| Formula | Symmetry | Method | Result |
|---|---|---|---|
| C1 Mn3 Ti3 | #227 | r²SCAN | modulus of elasticity in shear 102 GPa; modulus of elasticity in tension 222 GPa |
| Co1 Fe4 Pd15 | #123 | r²SCAN | Fe 3d contribution to N(EF) in states per eV per Fe atom 0.34; Co 3d contribution to N(EF) in states per eV per Co atom 0.81; Pd 4d contribution to N(EF) in states per eV per Pd atom 0.49 |
| Np1 O6 Te1 Tl1 | #1 | r²SCAN | hole effective mass at 25° from the c* axis 1.2 m_0; hole mass mh at 24 degrees from [11−1] 3.2 m_0; effective mass of holes at 17° to the b-axis 6.2 m_0 |
| Mo6 Ti2 V1 | #12 | r²SCAN | magnetization 0.056 T; electron spin polarisation at εF -10 % |